Simulation summary

Task: estimate the DFT-r2SCAN result for Ti2NiPdAu2Al2 (P-4m2).
Answer: 3d-projected local density of states at the Fermi level per eV per titanium atom 1.22, 3d-projected local density of states at the Fermi level per eV per nickel atom 0.60, 4d-projected local density of states at the Fermi level per eV per palladium atom 0.27, 5d-projected local density of states at the Fermi level per eV per gold atom 0.15 and 3p-projected local density of states at the Fermi level per eV per aluminum atom 0.30

Task: estimate the GFN1-xTB (tight binding) result for ordered Ga0.8Al0.2As (I-4m2).
Answer: lowest optical phonon frequency at Γ (imaginary shown as negative) 49.09 cm⁻¹

Q: What does r²SCAN+rVV10 shifted to the HSE06 gap give for K3Mg2SnCl9 (P-3m1)?
A: The refractive index at 589 nm (E ⊥ c) is 1.79 and the refractive index for 589 nm light polarised parallel to the c-axis is 1.82.

Q: What does DFT-r2SCAN give for PdPt2Sn4 (C2/m)?
A: The mean Bader basin volume V_Bader of Pd is 19.6 Å^3, the mean Bader basin volume V_Bader of Pt is 23.5 Å^3 and the mean Bader basin volume V_Bader of Sn is 21.0 Å^3.

Q: What does DFT-r2SCAN give for DyMnSi (Pnma)?
A: The net non-4f magnetic moment is 0.00 μB per formula unit.

Q: What does DFT-r2SCAN give for YNi2Sn (Pmma)?
A: The L* (CIELAB colour) is 79, the CIELAB a* is 0.00, the CIE b* is 4 and the colour coordinate C* (CIELAB) is 4.

Q: What does DFT-HSE06 give for the Ti 2p3/2 core level of Pb2ZrTiO6 (R3m)?
A: The core-level binding energy referenced to the VBM is 455.78 eV.

Task: estimate the evGW0@r²SCAN result for ScAlWO6 (P-31c).
Answer: theoretical bandgap energy 4.42 eV

Task: estimate the r²SCAN+rVV10 result for Ca3EuBr8 (R-3m).
Answer: Eu 5d orbital occupancy per atom 1.2, Eu 4f orbital occupancy per atom 7.0, centroid of the occupied Eu 4f PDOS (E_VBM = 0) -0.15 eV, Br 4p orbital occupancy per atom 5.6 and centroid of the occupied Br 4p PDOS (E_VBM = 0) -4.73 eV

Q: What does DFT-r2SCAN give for ZnGa2Al4 (P2_1/m)?
A: The Al 3p orbital occupancy per atom is 2.1 and the occupied Al 3p band center relative to the Fermi level is -4.43 eV.

Task: estimate the DFT-r2SCAN result for YRhPtSi2 (I-4m2).
Answer: L* (CIELAB colour) 78, CIELAB a* -4, CIE b* 11 and colour coordinate C* (CIELAB) 12

Task: estimate the DFT-r2SCAN result for Mg2Cu (I4/mcm).
Answer: optical reflectivity R at 450 nm 80 %, optical reflectivity R at 550 nm 86 %, optical reflectivity R at 633 nm 87 % and optical reflectivity R at 650 nm 88 %

Q: What does r²SCAN+rVV10 give for the (11-26) surface of BiSiTe3 (P-31m) (ending in Te (out of BiSiTe3) over Si0.5Te1.5 (out of BiSiTe3), BiSi0.5Te1.5 (out of BiSiTe3), BiSiTe2 (out of BiSiTe3) and BiSiTe3)?
A: The theoretical surface electronic gap is 0.95 eV.

Q: What does spin-polarised G0W0 from r²SCAN (with r²SCAN+U's spin-orbit coupling added) give for FeGaRh2O6 (R3) (start: r²SCAN)?
A: The G0W0 quasiparticle band gap including spin-orbit coupling (r2SCAN starting point) is 2.07 eV, the CBM spin splitting (G0W0+SOC, r²SCAN starting point) is 0.00 eV and the energy of the lowest unoccupied d level above the conduction band minimum (G0W0 on r2SCAN, with SOC) is 0.00 eV.

Task: estimate the DFT-r2SCAN result for InGaNAs (R3m).
Answer: lowest optical phonon frequency at Γ (imaginary shown as negative) 35.35 cm⁻¹

Task: estimate the DFT-r2SCAN result for amorphous Mg2Sc2O5 on monolayer WS2 (remark: a learned potential made the glass; this method failed its lab check).
Answer: insulator density 3.302 g/cm3 and electronic dielectric constant of the gate insulator 3.541